{"compound": "rhombohedral PdAu₂Zn₂", "space_group": "R3̄m", "system": "-1.5% (0001) biaxial strain", "method": "MACE-MPA-0 (machine-learned potential)", "lowest zone-center optical phonon frequency (negative if imaginary) [cm^-1]": 85.69}
{"compound": "cubic ordered K₀.₅Rb₀.₅UO₃", "space_group": "Fm3̄m", "system": "ε = +3% along [111], all other strain components zero", "method": "PBEsol", "calculated band gap Eg [eV]": 0.31}
{"compound": "a-La₀.₅₂Nb₀.₄₈O₁.₉₈", "method": "r²SCAN+rVV10", "remark": "a learned potential made the glass", "harmonic phonon specific heat at 500 K [J/g·K]": 0.452, "harmonic phonon specific heat at 600 K [J/g·K]": 0.466}
{"compound": "orthorhombic indium vanadate (InVO₄)", "space_group": "Pnc2", "system": "in the InNbO₄ lattice", "method": "HSE06+BSE", "lowest direct exciton binding energy [eV]": 0.824, "refractive index at 589 nm including excitonic effects": 2.501}
{"compound": "amorphous Si58Al24Y18 oxide", "method": "r2SCAN", "remark": "a learned potential made the glass", "ΔEf [eV per atom]": -3.103}
{"compound": "monoclinic HfFe₃Zn₉", "space_group": "C2/m", "method": "r²SCAN + spin-orbit coupling", "m_orb(Hf) for M ∥ [1 0 0.37] [μB]": 0.002}
{"compound": "rhombohedral Fr₂TiTe₃O₁₂", "space_group": "R3̄m", "method": "r2SCAN", "electric field gradient (EFG) Vzz at francium nuclei [×10²¹ V/m²]": -0.31, "Fr-site field-gradient asymmetry parameter": 0.00, "electric field gradient (EFG) Vzz at titanium nuclei [×10²¹ V/m²]": -2.20, "Ti-site field-gradient asymmetry parameter": 0.00, "absolute value of eQV_zz/h at the titanium nucleus [MHz]": 13.1, "highest-frequency Ti NQR line [MHz]": 2.81}
{"compound": "rhombohedral Ca₆N₂Te₃", "space_group": "R3̄c", "method": "HSE06", "calculated minimum direct band gap [eV]": 2.85}
{"compound": "monoclinic ErBiO₄", "space_group": "C2/c", "method": "r2SCAN", "nearest-neighbour Bi–O distance [angstrom]": 2.02, "nearest-neighbour Er–O distance [angstrom]": 2.25}
{"compound": "Ca2HfZrO6", "space_group": "P21/c", "system": "Al on Hf's site", "method": "HSE06", "double donor level (2+/1+) above Ev [eV]": 0.52, "double donor level (2+/1+) below Ec [eV]": 5.34, "transition level (1+/1-) above Ev [eV]": 1.12, "transition level (1+/1-) below Ec [eV]": 4.74}
{"compound": "tetragonal KNaGdNbO₅", "space_group": "P4/nmm", "method": "r2SCAN", "shear modulus μ [GPa]": 42, "E-modulus [GPa]": 108}
{"compound": "triclinic NaPuAs₂O₇", "space_group": "P1", "method": "r2SCAN", "CBM effective mass [m0]": 34.00}